AuSbSn [F-43m]
functional: LAK
unit-cell volume: 339.2 Å³
number of atoms in the cell: 12

Fe5Al6 [No. 71]
functional: r2SCAN
unit-cell volume: 291.9 Å³
number of atoms in the cell: 22
volume per atom: 13.27 Å³